## ScTiN₂ (scandium titanium nitride) in Fd3̄m, (100) surface
r²SCAN results
dissociation barrier of adsorbed H₂ (r2SCAN): 0.72 eV
DFT-r2SCAN reaction barrier for H₂ dissociation starting from the free molecule and clean surface: 0.61 eV
r²SCAN co-adsorption energy of adjacent H₂ fragments: 0.56 eV
r2SCAN transition-state energy for H₂ dissociation: 0.61 eV
molecular H₂ adsorption energy (DFT, r2SCAN): -0.11 eV